crystal  space group  functional  result
tetragonal Ge2Zr3  P4/mbm  DFT (r2SCAN)  volume of the conventional unit cell 195.0 Å³; number of atoms in the cell 10
TiMoS  P4/nmm  DFT (r2SCAN)  volume of the unit cell 98.88 Å³; number of formula units Z 2
antifluorite Rb2S  Fm-3m  DFT (r2SCAN)  unit cell volume 469.7 Å³; number of formula units Z 4
LaCdAsSe  P3m1  r²SCAN+rVV10  unit cell volume 115.6 Å³; number of atoms in the cell 4; volume per atom 28.90 Å³
cubic Mo  Im-3m  RPBE  cell volume V 32.13 Å³; number of atoms in the cell 2
monoclinic FeAsO4·H2O  C2/c  r²SCAN+U  unit cell volume 378.0 Å³; number of formula units Z 4; volume per atom 10.50 Å³
monoclinic AgBiO2  C2/c  hybrid DFT (HSE06)  cell volume V 363.8 Å³; number of formula units Z 4; volume per atom 22.74 Å³
orthorhombic Al6Pt5  Immm  DFT (r2SCAN)  unit cell volume (Z = 2) 332.1 Å³